Within r²SCAN+rVV10 with HSE06 band edges, F on Te's site in Ba5SnTe6 in C2/m (site 8j at 0.24 0.34 0.74, in the growth that favours it most) is found to have a formation energy (charge +1, Fermi level at VBM) of 0.26 eV, a formation energy (charge 0, Fermi level at VBM) of 2.21 eV and a formation energy (charge -1, Fermi level at VBM) of 4.35 eV.
Within r²SCAN with HSE06 band edges, the point defect Vac_{Bi} in bismuth scandate in Pnma, No. 62 (site 4c at 0.11 0.25 0.19) (remark: The perfect crystal gains by a distortion that a defect or a carrier set off in another calculation, so it is probably unstable at 0 K, and these numbers are for the undistorted form) is found to have a (+/0) level relative to the valence band maximum of 0.57 eV, a (+/0) level's depth below the conduction band minimum of 3.33 eV, a (2-/3-) level relative to the valence band maximum of 1.00 eV and a (2-/3-) level's depth below the conduction band minimum of 2.90 eV.
Within HSE06+SOC, AgInP2Se6 in P-31c, No. 163 is found to have a number density of carriers of each sign without doping at 900 K of 1.2e+16 cm^-3.
Within r²SCAN, Fe2Ni3 in C2/m, No. 12 is found to have a CIE 1976 lightness of 84, a CIELAB a* of 0.00, a colour coordinate b* of 2 and a CIE 1976 a,b chroma of 2.
Within a calculation of effective masses (r²SCAN on HSE06's structure, without spin-orbit coupling), GaAlCl4 in P21/c is found to have a VB1–VB2 splitting at the VBM of 0.11 eV.
Within HSE06, BaCsI3 in Cmcm, No. 63 is found to have a heat of formation of -1.97 eV atom⁻¹.
H4MgRb2 in Pnma, No. 62 was studied in r²SCAN, where its energy above the hull (EAH) equals 27 meV atom⁻¹, its E_coh per atom equals 2.09 eV atom⁻¹ and its calculated density equals 2.31 g/cm^3.
Within r²SCAN, AuCuTi2 in P4mm, No. 99 is found to have a calculated E_gap of 0.00 eV.
Within HSE06, Cr2GdGe2 in I4/mmm, No. 139 (remark: without LO-TO splitting) is found to have a highest-frequency Γ mode without LO–TO splitting of 258 cm^-1.
ErPt2 on diamond(001) was studied in r²SCAN with HSE06 band edges (remark: this method failed its lab check; 4f levels left out), where its Ec − EF at the interface equals 4.13 eV and its EF − Ev at the interface equals 1.17 eV.
Within r²SCAN+rVV10, AuBiRb2 in Cmcm, No. 63 is found to have a mean on-site interatomic force constant (IFC) for Rb of 23 N/m, a mean on-site interatomic force constant (IFC) for Au of 67 N/m and a mean on-site interatomic force constant (IFC) for Bi of 87 N/m.
CVZr in Cmmm, No. 65 was studied in PET-MAD-S 1.6 (machine-learned potential), where its lowest zone-center optical phonon frequency (negative if imaginary) equals 50.29 cm^-1.
Ge2LaMn2N in Cmmm, No. 65 (+2% biaxial strain in the (001) plane) was studied in PBEsol, where its longest La–neighbour distance in the first coordination sphere equals 3.402 Å and its out-of-plane strain ε⊥ for the (001) orientation equals -1.259 %.
CaSc2O4 in Pnma was studied in r²SCAN, where its calculated density equals 3.92 g/cm^3, its E_hull (compound itself excluded from the hull) equals -17 meV atom⁻¹ and its E_coh per atom equals 6.76 eV atom⁻¹. In the lab, it shows a density of 3.89 g/cm³.
Within HSE03, Co2Ni5Sn in I4/mmm, No. 139 (at 5 GPa) is found to have a calculated E_gap of 0.00 eV.
Within r²SCAN, F2Ga2O4Si in Pnma, No. 62 is found to have an average Bader volume per Ga atom of 6.6 Å3, an average Bader volume per Si atom of 2.9 Å3, an average Bader volume per O atom of 13.2 Å3 and an average Bader volume per F atom of 11.9 Å3.
Within r²SCAN, AgAl2Fe in P4/mmm, No. 123 is found to have a heat of formation of -0.15 eV atom⁻¹.
Within r²SCAN, InLa3O6 in Cmc2_1, No. 36 is found to have a highest thickness-shear piezoelectric coupling K² of 2.3 %, a max. e31,f (clamped film) of 0.45 C/m² and a maximum piezoelectric energy-harvesting figure of merit (FOM) of 1.3 GPa.
Within r²SCAN+SOC, holes in BiCoTi in F-43m, No. 216 (remark: The undoped crystal's own electrons and holes change the coefficient by 10 μV/K or more up to 10¹⁹ per cm³ at 900 K, and the second set's often at heavier doping and lower temperature too. Those values hang on the gap, and on giving electrons and holes the same relaxation time. HSE06 gives these bands a gap of 1.10 eV) is found to have a peak thermoelectric power factor per relaxation time at room temperature of 26 ×10¹⁰ W/(m K² s), a peak thermoelectric power factor per relaxation time at 600 K of 74 ×10¹⁰ W/(m K² s) and a peak thermoelectric power factor per relaxation time at 900 K of 110 ×10¹⁰ W/(m K² s).
BaCa2LaNi in P4/mmm, No. 123 was studied in r²SCAN, where its cell volume per atom equals 37.3 Å³/atom.
Within r²SCAN+U, MnO12TiV4 in C2, No. 5 is found to have a max. atomic-sphere spin moment ms of 4.16 μB.
Within r²SCAN+SOC, free carriers (electrons) in Ag2GeO6Te in R3, No. 146 (remark: The undoped crystal's own electrons and holes change the coefficient by 10 μV/K or more up to 10¹⁸ per cm³ at 900 K, and the second set's often at heavier doping and lower temperature too. Those values hang on the gap, and on giving electrons and holes the same relaxation time. r2SCAN usually makes a gap too narrow. HSE06 gives these bands a gap of 1.97 eV) is found to have a S at carrier concentration 1e+18 cm⁻³ and T = 300 K of -330 μV K⁻¹, a S at carrier concentration 1e+19 cm⁻³ and T = 300 K of -149 μV K⁻¹ and a S at carrier concentration 1e+20 cm⁻³ and T = 300 K of -41 μV K⁻¹.
Within r²SCAN, CuF6Se in P-1, No. 2 is found to have an energy above the hull (EAH) of 142 meV atom⁻¹, an E_coh per atom of 3.13 eV atom⁻¹ and a calculated density of 4.12 g/cm^3.
HfN3Zr2 in Immm, No. 71 was studied in r²SCAN, where its Re εr at 633 nm wavelength equals -15 and its absorptive part ε2 of the complex permittivity for 633 nm light equals 2.1.
Ga5MoSc2 in I4mm, No. 107 was studied in PET-OMat-S (machine-learned potential), where its heat of formation equals -0.37 eV atom⁻¹.
The point defect Vac_{Na} in KNaNdO5Ta in P4/nmm, No. 129 (in the growth that favours it most) was studied in r²SCAN with HSE06 band edges, where its midgap formation energy equals 0.63 eV.
SrIn2Ga2 in I4/mmm was studied in r²SCAN, where its N_4d(EF) of Sr in states/(eV·Sr atom) equals 0.19, its N_5s(EF) of In in states/(eV·In atom) equals 0.014, its N_5p(EF) of In in states/(eV·In atom) equals 0.24, its N_4s(EF) of Ga in states/(eV·Ga atom) equals 0.068 and its N_4p(EF) of Ga in states/(eV·Ga atom) equals 0.23.
Al6C3N2 in R-3m, No. 166 was studied in Boltzmann equation in r²SCAN (remark: without scattering by electrons), where its max-to-min anisotropy ratio of the phonon thermal conductivity at room temperature from r²SCAN BTE calculations equals 1.64, its minimum over directions of the lattice thermal conductivity κl at room temperature from r2SCAN Boltzmann transport equals 27.32 W/m-K, its direction-averaged lattice contribution to the thermal conductivity at room temperature from Boltzmann transport theory at the r2SCAN level equals 38.94 W/m-K and its r2SCAN orientationally averaged lattice thermal conductivity κ_lat for 20 nm grains at room temperature equals 12.1 W/m-K.
Cl2I4TeTl2 in C2/m, No. 12 was studied in HSE06, where its calculated E_gap equals 2.05 eV.
Rh2SnSr in P6_3/mmc, No. 194 was studied in r²SCAN, where its Re εr at 633 nm wavelength equals -3.3 and its absorptive part ε2 of the complex permittivity for 633 nm light equals 11.
The point defect Sr_{Ba} (7-fold site) in As2Ba2Mg in Cmc2_1, No. 36 (1 in 12) was studied in HSE06, where its calculated widest band gap in the vicinity of the Fermi level equals 1.522 eV and its calculated energy gap between occupied and unoccupied states equals 1.522 eV.
Within r²SCAN, LaY3Al4O12 in R32 is found to have a cell volume per atom of 10.3 Å³/atom.